* La2MnPd3Sb4 in P-4m2: DFT-r2SCAN 5d-projected local density of states at the Fermi level per eV per lanthanum atom 0.42, 4f-projected local density of states at the Fermi level per eV per lanthanum atom 0.058, 3d-projected local density of states at the Fermi level per eV per manganese atom 0.27, 4d-projected local density of states at the Fermi level per eV per palladium atom 0.19, 5s-projected local density of states at the Fermi level per eV per antimony atom 0.036, 5p-projected local density of states at the Fermi level per eV per antimony atom 0.20
* Sb2F13 in P-1: r2SCAN+rVV10 5s-projected local density of states at the Fermi level per eV per antimony atom 0.00, 5p-projected local density of states at the Fermi level per eV per antimony atom 0.002, 2p-projected local density of states at the Fermi level per eV per fluorine atom 0.60
* IrRhSe6 in P-1: DFT-r2SCAN 4d-projected local density of states at the Fermi level per eV per rhodium atom 0.015, 5d-projected local density of states at the Fermi level per eV per iridium atom 0.023, 4p-projected local density of states at the Fermi level per eV per selenium atom 0.012
* Ti2Ni3Rh3 in Pmmm: DFT-r2SCAN 3d-projected local density of states at the Fermi level per eV per titanium atom 0.29, 3d-projected local density of states at the Fermi level per eV per nickel atom 0.42, 4d-projected local density of states at the Fermi level per eV per rhodium atom 0.42
* AlInV4 in P4/mmm: DFT-r2SCAN 3d-projected local density of states at the Fermi level per eV per vanadium atom 1.46, 5s-projected local density of states at the Fermi level per eV per indium atom 0.047, 5p-projected local density of states at the Fermi level per eV per indium atom 0.20, 3p-projected local density of states at the Fermi level per eV per aluminum atom 0.17
* InMg2Pd2 in Immm: DFT-r2SCAN 4d-projected local density of states at the Fermi level per eV per palladium atom 0.16, 5s-projected local density of states at the Fermi level per eV per indium atom 0.071, 5p-projected local density of states at the Fermi level per eV per indium atom 0.67
* HfPtRh2 in P4/mmm: DFT-r2SCAN 5d-projected local density of states at the Fermi level per eV per hafnium atom 0.22, 4d-projected local density of states at the Fermi level per eV per rhodium atom 0.68, 5d-projected local density of states at the Fermi level per eV per platinum atom 0.39
* Hf3Co2Pd2As4 in Pm: DFT-r2SCAN 5d-projected local density of states at the Fermi level per eV per hafnium atom 0.46, 3d-projected local density of states at the Fermi level per eV per cobalt atom 1.00, 4d-projected local density of states at the Fermi level per eV per palladium atom 0.18, 4s-projected local density of states at the Fermi level per eV per arsenic atom 0.013, 4p-projected local density of states at the Fermi level per eV per arsenic atom 0.17